Simulation summary

Task: estimate the GGA-PBE result for HfTiSi$_8$C$_{10}$ [Cm, No. 8].
Answer: volume of the unit cell (40 atoms) 450.5 Å³

Task: estimate the TPSS result for BC8 elemental silicon.
Answer: unit cell volume (16 atoms) 291.1 Å³